DFT results

Within derived from AMSET without the carriers' screening of phonons (r2SCAN's bands fitted to HSE06's, with spin-orbit coupling), and from the phonons' Boltzmann equation (r2SCAN), Ba3Co(CN)3 (space group P63/m) is found to have a p-type zT_max at 600 K with κ_lat extrapolated from 300 K of 0.203. Within DFT (PBEsol), Sc2InAlN4 (space group R-3m) is found to have a direction-averaged hole mass m_h (harmonic mean) of 0.627 m₀, a G_VRH of 123.7 GPa, a Hill Young's modulus E_H of 311.0 GPa, an elastic stiffness c11 of 407.7 GPa and an elastic stiffness c12 of 134.2 GPa. hydrogen telluride (H2Te) (space group P21/m) was studied in r2SCAN+rVV10, where its closest H–H contact distance equals 0.75 Å and its closest Te–Te contact distance equals 2.92 Å. Within r2SCAN with spin–orbit coupling, Bi3InSn2Se8 (space group C2/m) (remark: The undoped crystal's own electrons and holes change the coefficient by 10 μV/K or more up to 10²⁰ per cm³ at 300 K, up to 10²⁰ at 600 K and up to 10²¹ at 900 K, and the second set's often at heavier doping and lower temperature too. Those values, of which some even have their sign reversed, hang on the gap, and on giving electrons and holes the same relaxation time. r2SCAN usually makes a gap too narrow. HSE06 gives these bands a gap of 0.08 eV) is found to have a ratio of electrical conductivity to relaxation time at room temperature without doping of 1.4 ×10¹⁸ per Ω m s, a ratio of electrical conductivity to relaxation time at 600 K without doping of 4.0 ×10¹⁸ per Ω m s and a ratio of electrical conductivity to relaxation time at 900 K without doping of 6.6 ×10¹⁸ per Ω m s. Ba2PdSn6 (space group P-3m1) was studied in r2SCAN meta-GGA, where its calculated E_g equals 0.0 eV. ScGaS3 (space group Pnma) was studied in r2SCAN meta-GGA, where its rms displacement of S along the a axis at 298 K equals 0.111 Å, its root-mean-square displacement of sulfur atoms along b at 298 K equals 0.094 Å and its root-mean-square displacement of sulfur along the c axis at 298 K equals 0.106 Å. YPdCuSi2 (space group I-4m2) was studied in r2SCAN meta-GGA, where its mean net atomic charge of Y from Bader analysis equals 1.74 e, its mean net atomic charge of Pd from Bader analysis equals -0.99 e, its mean net atomic charge of Cu from Bader analysis equals -0.20 e and its mean net atomic charge of Si from Bader analysis equals -0.27 e. Mo3Co4Si5 (space group Pmm2) was studied in r2SCAN meta-GGA, where its ΔE_f equals -0.2 eV per atom.